DFT results

chalcopyrite LiInTe₂ was studied in r²SCAN, where its unit cell volume (Z = 4) equals 534.1 Å³.
Within HSE06, Mg₃HgO₄ (magnesium mercury oxide) (space group Pmmm, orthorhombic) is found to have a unit cell volume of 86.41 Å³ and a number of formula units Z of 1.
Within r²SCAN, CoZn₃ intermetallic (space group I4/mmm, tetragonal) is found to have a unit cell volume (16 atoms) of 202.2 Å³.
Within r²SCAN, ZrTa2CoB6 (space group Amm2) is found to have a volume of the unit cell of 194.4 Å³ and a number of formula units Z of 2.
Within MACE-MPA-0 (machine-learned potential), In2Al5As6P (space group R3m) is found to have a cell volume (hexagonal axes, Z = 3) of 1032 Å³ and a volume per atom of 24.58 Å³.
Within r²SCAN, NaSrAs (space group F-43m) is found to have a unit cell volume (12 atoms) of 372.8 Å³.
Within GGA-PBEsol, Pt₃Ge₂ (platinum germanide) (space group Cmcm, orthorhombic) is found to have a unit-cell volume (20 atoms) of 319.6 Å³.
IrO₂ (iridium oxide) (space group P4₂/mnm, tetragonal) was studied in r²SCAN, where its unit cell volume (Z = 2) equals 63.67 Å³.